Computed values

- Zr3OsCu in Cmcm, no. 63: DFT-r2SCAN interband contribution to ε2 at 3 eV 15, interband contribution to ε2 at 5 eV 13
- Ca2AgZn4Ge3 in P-4m2, no. 115: DFT-r2SCAN interband contribution to ε2 at 0.5 eV 20, interband contribution to ε2 at 0.75 eV 13, interband contribution to ε2 at 1 eV 17, interband contribution to ε2 at 1.25 eV 14, interband contribution to ε2 at 1.5 eV 19, interband contribution to ε2 at 2 eV 17
- YFeRuB2 in I-4m2, no. 119: DFT-r2SCAN interband contribution to ε2 at 3 eV 15, interband contribution to ε2 at 5 eV 8.2
- CaAu9Bi2 in R-3m, no. 166: DFT-r2SCAN interband contribution to ε2 at 0.5 eV 77, interband contribution to ε2 at 0.75 eV 49, interband contribution to ε2 at 1 eV 43, interband contribution to ε2 at 1.25 eV 31, interband contribution to ε2 at 1.5 eV 24, interband contribution to ε2 at 2 eV 19
- Pd2Pt6B in Fm-3m, no. 225: DFT-r2SCAN interband contribution to ε2 at 0.5 eV 181, interband contribution to ε2 at 0.75 eV 74, interband contribution to ε2 at 1 eV 43, interband contribution to ε2 at 1.25 eV 30, interband contribution to ε2 at 1.5 eV 23, interband contribution to ε2 at 2 eV 18
- YZr4S8 in R-3m, no. 166: DFT-r2SCAN interband contribution to ε2 at 0.5 eV 9.6, interband contribution to ε2 at 0.75 eV 7.1, interband contribution to ε2 at 1 eV 1.6, interband contribution to ε2 at 1.25 eV 0.61, interband contribution to ε2 at 1.5 eV 0.45, interband contribution to ε2 at 2 eV 0.44
- ScNiSi2 in Cmcm: DFT-r2SCAN interband contribution to ε2 at 3 eV 15, interband contribution to ε2 at 5 eV 10
- LaIr3B2 in P6/mmm, no. 191: DFT-r2SCAN interband contribution to ε2 at 3 eV 15, interband contribution to ε2 at 5 eV 9.1